Calculated properties

Ca2CoTeO6 [P21/c] by r2SCAN+U → Co-projected spin moment magnitude from a calculation with spin-orbit coupling 2.61 μB
tetragonal Mg2CoAuN [P4/mmm] by DFT-r2SCAN → Co-projected spin moment magnitude from a calculation with spin-orbit coupling 1.68 μB, N-projected spin moment magnitude from a calculation with spin-orbit coupling 0.18 μB